Calculated properties

Compound; Space group; Case; Functional; Remark; Result
cubic Ca3AsCl3; #221; H in an interstitial position; r2SCAN+rVV10 with HSE06 band edges; further charges may be stable; "transition level ε(-/+) measured from the VBM 1.32 eV; transition level ε(-/+) measured down from the CBM 1.40 eV"
amorphous Sr20Ti20O60 (at.%); -; Al incorporated on the Ti site, mean over sites; HSE; "this method failed its lab check; a learned potential made the glass"; "acceptor ionization energy (-/0) 1.07 eV; transition level ε(-/0) measured down from the CBM 3.73 eV"
double perovskite tricalcium tungstate; -; native O interstitial; HSE; -; "transition level ε(+/2+) measured from the VBM 1.14 eV; transition level ε(+/2+) measured down from the CBM 3.60 eV; transition level ε(0/+) measured from the VBM 1.30 eV; donor ionization energy (0/+) 3.44 eV; transition level ε(2-/0) measured from the VBM 3.04 eV; transition level ε(2-/0) measured down from the CBM 1.70 eV"
trigonal CaMg2Bi2; #164; Ca-site vacancy; HSE; -; "acceptor ionization energy (-/0) 0.01 eV; transition level ε(-/0) measured down from the CBM 1.10 eV; transition level ε(2-/-) measured from the VBM 0.06 eV; transition level ε(2-/-) measured down from the CBM 1.06 eV"
monoclinic CaGeSiO5; #15; N incorporated on the O sublattice, site 8f at 0.19 0.43 0.91; HSE; -; "acceptor ionization energy (-/0) 2.33 eV; transition level ε(-/0) measured down from the CBM 3.39 eV"
alpha-NbO2; I41/a; C on O's site, site 16f at 0.01 0.37 0.99; r2SCAN with HSE06 band edges; "further charges may be stable; The perfect crystal gains by a distortion that a defect or a carrier set off in another calculation, so it is probably unstable at 0 K, and these numbers are for the undistorted form"; "acceptor ionization energy (-/0) 0.97 eV; transition level ε(-/0) measured down from the CBM 0.53 eV; transition level ε(2-/-) measured from the VBM 1.05 eV; transition level ε(2-/-) measured down from the CBM 0.45 eV"
Be(H2PO2)2; P41212; H vacancy; DD-RSH-CAM; -; "transition level ε(-/+) measured from the VBM 5.88 eV; transition level ε(-/+) measured down from the CBM 4.38 eV"
orthorhombic silver gallium disulfide; -; Co incorporated on the Ga sublattice; r2SCAN with HSE06 band edges; -; "transition level ε(0/+) measured from the VBM 0.24 eV; donor ionization energy (0/+) 2.15 eV; acceptor ionization energy (-/0) 0.96 eV; transition level ε(-/0) measured down from the CBM 1.42 eV"